Cd4Zn2SeSTe4 (C2) by PBE+D4 -> unit cell volume 718.1 Å³, number of formula units Z 2, volume per atom 29.92 Å³
ZnAu₃GaSe₄ (P2/m) by r²SCAN+rVV10 -> unit cell volume (72 atoms) 1697 Å³
RhGe (F4̄3m) by r2SCAN -> unit cell volume 162.4 Å³, number of formula units Z 4
Nb6Sn3C4 (P-31m) by r²SCAN+rVV10 -> unit cell volume 392.1 Å³, number of atoms in the cell 26